Simulation summary

- Re4Ge7 (space group P-4c2): r2SCAN meta-GGA enthalpy of formation 0.07 eV/atom
- ZrNiCuSi2 (space group I-4m2): MACE-MPA-0 (machine-learned potential) enthalpy of formation -0.67 eV/atom
- Sr3Sb2O6 (space group R-3): r2SCAN meta-GGA enthalpy of formation -2.40 eV/atom
- Cs2CaMnF6 (space group Fm-3m): r2SCAN+U enthalpy of formation -3.39 eV/atom
- CeOsGe3 (space group I4mm): r2SCAN meta-GGA enthalpy of formation -0.52 eV/atom
- Ba2RuRhSi2 (space group P-4m2): PET-MAD-S 1.6 (machine-learned potential) enthalpy of formation -0.73 eV/atom
- Sr2CmSbO6 (space group P2_1/c): r2SCAN meta-GGA enthalpy of formation -2.82 eV/atom
- LiSr2AgB2S6 (space group P2_1/c): r2SCAN meta-GGA enthalpy of formation -1.24 eV/atom